Calculated properties

## cubic Ca5Pd6Sn6 (Im-3m)
r2SCAN results
electric field gradient (EFG) V_zz at palladium nuclei: -5.76 ×10²¹ V/m²
asymmetry parameter of the electric field gradient at Pd: 0.00
magnitude of C_Q(Pd): 91.9 MHz
highest Pd NQR frequency: 27.6 MHz
electric field gradient (EFG) V_zz at tin nuclei: -0.91 ×10²¹ V/m²
asymmetry parameter of the electric field gradient at Sn: 0.00

## triclinic In2O(PO4) (P-1)
r2SCAN results
remark: without LO-TO splitting
top zone-centre optical mode: 1062 cm⁻¹

## Ca3Zn2Ga (P4/mmm), +1% biaxial strain in the (100) plane
PBEsol results
lowest zone-center optical phonon frequency (negative if imaginary): 83.76 cm⁻¹

## Sc4SbAsS2 (R-3m), 1 + 1 superlattice
MS2 results
remark: doubtful: it includes the strain energy of another functional's geometry
heat of formation: -1.59 eV per atom

## triclinic Cu2InScSe3S (P1)
HSE06 results
calculated lowest direct bandgap: 2.055 eV

## monoclinic YPt8P2 (C2/m)
r2SCAN results
atomic volume: 16.2 Å³ per atom

## orthorhombic AgCu2PS4 (Pmn21), substitutional Ir impurity at the Ag site, 1 in 4
HSE06 results
lattice parameter a: 7.539 Å
cell parameter along the b axis: 6.279 Å
cell length c: 6.255 Å
mean distance between the dopant and its 4 nearest neighbours: 2.384 Å
volumetric strain based on volume per atom: -2.075 %

## BaAcNpO6 (P-31c)
HSE06 results
calculated minimum direct energy gap: 3.10 eV
calculated SOC-corrected band gap: 2.75 eV
calculated E_g^dir (with SOC): 2.77 eV

## monoclinic Pb3GeO5 (P21), substitutional Bi impurity at the Pb site, site 2a at 0.48 0.25 0.05
r²SCAN with HSE06 band edges results
ZPL for capture of a valence-band hole (initial charge state 0): 2.87 eV
Franck–Condon relaxation energy on hole trapping by the 0 charge state: 1.36 eV
⟨ħω⟩ (h⁺ capture, initial q = 0): 37 meV
lower bound on the HR factor for hole capture at charge 0: 36.5
crossing-point barrier for nonradiative multiphonon hole capture by the center in charge state 0: 0.42 eV
luminescence band maximum for radiative capture of a hole by the defect with charge 0: 1.51 eV

## elpasolite Cs2NaScBr6
r2SCAN results
remark: without LO-TO splitting
top zone-centre optical mode: 241 cm⁻¹

## P63/mmc Cr2AlC(0001) on Pbcn CaNb2O6(100)
r²SCAN+rVV10 results
remark: this method failed a lab check: work of separation
W_sep: 0.41 J m-2

## orthorhombic copper(I) dicyanamide (Pnma), +2% biaxial strain in the (001) plane
SevenNet-0 (machine-learned potential) results
remark: doubtful: it relaxed to a cell whose proportions differ from the given one's by over 8%
atomic volume: 17.5 Å³ per atom

## amorphous Al2O3–crystalline Mo3TiN4 interface
r²SCAN with HSE06 band edges results
remark: a learned potential made the glass; doubtful
Schottky barrier to the valence band: 4.483 eV

## orthorhombic InGaAlSb3 (Imm2), self-localized hole
r²SCAN+rVV10 results
remark: no self-trapped carrier was found
stabilisation energy of the self-trapped state: 0.00 eV

## hexagonal Sc4PbC2S (P-6m2)
r2SCAN results
magnitude of C_Q(S): 3.67 MHz
highest S NQR frequency: 1.83 MHz

## Ba2PtZrO6 (Fm-3m), self-trapped hole
r2SCAN results
stabilisation energy of the self-trapped state: 0.27 eV
level position above the VBM: 0.93 eV
structural distortion energy ΔE_dist: 0.66 eV

## monoclinic Ba3Zn2Sb4 (C2/m)
r²SCAN+rVV10 results
Ba 5d partial density of states at the Fermi level per eV per Ba atom: 0.092
Zn 3d partial density of states at the Fermi level per eV per Zn atom: 0.002
Sb 5s partial density of states at the Fermi level per eV per Sb atom: 0.008
Sb 5p partial density of states at the Fermi level per eV per Sb atom: 0.13

## monoclinic Si4CSnGe2 (Cm)
MACE-MPA-0 (machine-learned potential) results
remark: doubtful: the cell and its end members may not have kept one structure
energy relative to the composition-weighted average of Si4CGe3 and Si4CSn3 in their Cm forms: 57.19 meV per atom

## hexagonal Hf2N2Se (P63/mmc), +1.5% biaxial strain in the (0001) plane, other dimensions held
DSH results
calculated VBM–CBM gap: 1.65 eV

## cubic KIn6 (Pm-3m)
r2SCAN results
theoretical density: 3.697 g/cc
mean nearest-neighbour distance: 3.039 Å
lattice parameter a: 6.889 Å
mean bond length between the In site and its 5 nearest neighbours: 2.909 Å

## monoclinic CuFeAsO6 (C2/c), at 600 K
r²SCAN+U results
median mean free path of heat-carrying phonons: 14 nm
median heat-carrier speed: 3.6 km/s
median τ_ph (heat carriers): 3.5 ps

## orthorhombic Y2PtAu (Pmc21)
r2SCAN results
average QTAIM atomic volume of Y: 15.7 Å^3
average QTAIM atomic volume of Pt: 30.7 Å^3
average QTAIM atomic volume of Au: 29.7 Å^3

## pseudocubic Si3P4 (P-43m), substitutional B impurity at the Si site
DD-RSH-CAM results
charge-state transition level (0/−) referenced to the VBM: 0.33 eV
charge-state transition level (0/−) under the CBM: 0.59 eV

## rhombohedral Ti6TaRu7 (R-3)
r2SCAN results
average energy of a set of vacancies: 1.94 eV